DFT results

According to DFT-r2SCAN, HfFeSb (space group F4̄3m) has a volume of the unit cell (Z = 4) of 229.6 Å³.
According to r2SCAN+U, PbBiFeTiO₆ (space group Imm2) has a conventional cell volume of 267.2 Å³, a number of formula units Z of 2 and a volume per atom of 13.36 Å³.
At the DFT-r2SCAN level, TiHf (space group Pmma) (remark: doubtful: it relaxed to a cell whose proportions differ from the given one's by over 8%) shows a cell volume V of 79.40 Å³ and a number of atoms in the cell of 4.
At the DFT-PBEsol level, Hf₂MoMn₃ (space group R3̄m) shows a volume of the conventional unit cell (hexagonal axes, Z = 3) of 264.2 Å³.
According to PBE0, RbK2Cu3P2 (space group R-3m) has a unit cell volume (hexagonal axes) of 584.9 Å³ and a number of atoms in the cell of 24.
According to PBE+D3(BJ), Ga₈Te₂Se₅S (space group P3m1) has a volume of the unit cell (16 atoms) of 409.9 Å³ and a volume per atom of 25.62 Å³.
According to vdW-DF-cx, Ba2As (space group R-3m) has a unit cell volume (hexagonal axes) of 450.6 Å³ and a number of formula units Z of 3.
According to r2SCAN+rVV10, CsNO2 (space group Cmcm) has a unit cell volume of 313.6 Å³ and a number of formula units Z of 4.
At the r2SCAN+rVV10 level, La2MnFeO6 (space group R-3) shows a volume of the conventional unit cell (hexagonal axes, Z = 3) of 348.7 Å³.
At the DFT-PBEsol level, Ga8P3As5 (space group R3m) shows a conventional cell volume (hexagonal axes, 48 atoms) of 1040 Å³.
According to DFT-PBEsol, AuZnInSe₃ (space group Cm) has a cell volume V (12 atoms) of 305.7 Å³.
At the r2SCAN-L level, Ti4CoCu3 (space group P4mm) shows a unit cell volume (Z = 1) of 111.9 Å³.